{"compound": "RhSn", "space_group": "P6/mmm, #191", "method": "DFT (r2SCAN)", "reflectance (450 nm) [%]": 47, "reflectance (550 nm) [%]": 57, "reflectance (633 nm) [%]": 64, "reflectance (650 nm) [%]": 65}
{"compound": "ordered RhGe₀.₇₅Si₀.₂₅", "space_group": "Pm, #6", "method": "DFT (r2SCAN)", "reflectance (450 nm) [%]": 49, "reflectance (550 nm) [%]": 50, "reflectance (633 nm) [%]": 47, "reflectance (650 nm) [%]": 47}
{"compound": "Rb₃Pa₂H₂O₅", "space_group": "I4/mmm, #139", "method": "DFT (r2SCAN)", "reflectance (450 nm) [%]": 11, "reflectance (550 nm) [%]": 11, "reflectance (633 nm) [%]": 10, "reflectance (650 nm) [%]": 10}
{"compound": "Zr₄RuIr₃", "space_group": "I4/mmm, #139", "method": "DFT (r2SCAN)", "reflectance (450 nm) [%]": 44, "reflectance (550 nm) [%]": 48, "reflectance (633 nm) [%]": 55, "reflectance (650 nm) [%]": 56}
{"compound": "Ti₂IrGa", "space_group": "Cmmm, #65", "method": "DFT (r2SCAN)", "reflectance (450 nm) [%]": 54, "reflectance (550 nm) [%]": 54, "reflectance (633 nm) [%]": 54, "reflectance (650 nm) [%]": 55}
{"compound": "TaNiP₂", "space_group": "Pnma, #62", "method": "DFT (r2SCAN)", "reflectance (450 nm) [%]": 45, "reflectance (550 nm) [%]": 48, "reflectance (633 nm) [%]": 50, "reflectance (650 nm) [%]": 50}
{"compound": "BaAgIn₂", "space_group": "R3m, #160", "method": "DFT (r2SCAN)", "reflectance (450 nm) [%]": 48, "reflectance (550 nm) [%]": 43, "reflectance (633 nm) [%]": 50, "reflectance (650 nm) [%]": 49}
{"compound": "YInAl₂", "space_group": "P4/mmm, #123", "method": "DFT (r2SCAN)", "reflectance (450 nm) [%]": 67, "reflectance (550 nm) [%]": 69, "reflectance (633 nm) [%]": 64, "reflectance (650 nm) [%]": 63}
{"compound": "tetragonal CoSe", "space_group": "P4/nmm", "method": "r2SCAN+rVV10", "reflectance (450 nm) [%]": 38, "reflectance (550 nm) [%]": 37, "reflectance (633 nm) [%]": 40, "reflectance (650 nm) [%]": 42}
{"compound": "ordered Sr₀.₅Ca₀.₅AgZn", "space_group": "P-3m1, #164", "method": "DFT (r2SCAN)", "reflectance (450 nm) [%]": 74, "reflectance (550 nm) [%]": 68, "reflectance (633 nm) [%]": 67, "reflectance (650 nm) [%]": 68}
{"compound": "Ca₂Pt₃ZnGa₄", "space_group": "P-4m2, #115", "method": "DFT (r2SCAN)", "reflectance (450 nm) [%]": 56, "reflectance (550 nm) [%]": 67, "reflectance (633 nm) [%]": 71, "reflectance (650 nm) [%]": 72}
{"compound": "Ca₃Au₄Al₇", "space_group": "C2/m, #12", "method": "DFT (r2SCAN)", "reflectance (450 nm) [%]": 62, "reflectance (550 nm) [%]": 66, "reflectance (633 nm) [%]": 66, "reflectance (650 nm) [%]": 66}
{"compound": "HoPtGe₂", "space_group": "Immm, #71", "method": "DFT (r2SCAN)", "reflectance (450 nm) [%]": 47, "reflectance (550 nm) [%]": 47, "reflectance (633 nm) [%]": 50, "reflectance (650 nm) [%]": 50}
{"compound": "BaAg₈As₄", "space_group": "I4/m, #87", "method": "DFT (r2SCAN)", "reflectance (450 nm) [%]": 43, "reflectance (550 nm) [%]": 43, "reflectance (633 nm) [%]": 40, "reflectance (650 nm) [%]": 40}
{"compound": "Ca₂MgN", "space_group": "R-3m, #166", "method": "DFT (r2SCAN)", "reflectance (450 nm) [%]": 39, "reflectance (550 nm) [%]": 51, "reflectance (633 nm) [%]": 63, "reflectance (650 nm) [%]": 66}
{"compound": "ErMgPd", "space_group": "P-62m, #189", "method": "DFT (r2SCAN)", "reflectance (450 nm) [%]": 50, "reflectance (550 nm) [%]": 62, "reflectance (633 nm) [%]": 62, "reflectance (650 nm) [%]": 62}
{"compound": "Ni₂H", "space_group": "P-3m1, #164", "method": "DFT (r2SCAN)", "reflectance (450 nm) [%]": 60, "reflectance (550 nm) [%]": 64, "reflectance (633 nm) [%]": 66, "reflectance (650 nm) [%]": 66}
{"compound": "In3Sn4", "space_group": "I4/mmm", "method": "DFT (r2SCAN)", "reflectance (450 nm) [%]": 88, "reflectance (550 nm) [%]": 87, "reflectance (633 nm) [%]": 86, "reflectance (650 nm) [%]": 86}
{"compound": "TiVMo4", "space_group": "P4/mmm", "method": "DFT (r2SCAN)", "reflectance (450 nm) [%]": 57, "reflectance (550 nm) [%]": 61, "reflectance (633 nm) [%]": 59, "reflectance (650 nm) [%]": 60}
{"compound": "Zr₄PdAg", "space_group": "P4/mmm, #123", "method": "DFT (r2SCAN)", "reflectance (450 nm) [%]": 61, "reflectance (550 nm) [%]": 59, "reflectance (633 nm) [%]": 62, "reflectance (650 nm) [%]": 62}
{"compound": "Ba2Zn4Ga3Si", "space_group": "P-4m2", "method": "DFT (r2SCAN)", "reflectance (450 nm) [%]": 53, "reflectance (550 nm) [%]": 51, "reflectance (633 nm) [%]": 52, "reflectance (650 nm) [%]": 52}
{"compound": "SrLa2Ag2", "space_group": "P4/mbm", "method": "DFT (r2SCAN)", "reflectance (450 nm) [%]": 47, "reflectance (550 nm) [%]": 59, "reflectance (633 nm) [%]": 62, "reflectance (650 nm) [%]": 62}
{"compound": "Y₃Cu₄Zn₂", "space_group": "C2/m, #12", "method": "DFT (r2SCAN)", "reflectance (450 nm) [%]": 43, "reflectance (550 nm) [%]": 74, "reflectance (633 nm) [%]": 79, "reflectance (650 nm) [%]": 79}
{"compound": "Ti₄AuGeC₂", "space_group": "P-6m2, #187", "method": "DFT (r2SCAN)", "reflectance (450 nm) [%]": 45, "reflectance (550 nm) [%]": 52, "reflectance (633 nm) [%]": 46, "reflectance (650 nm) [%]": 47}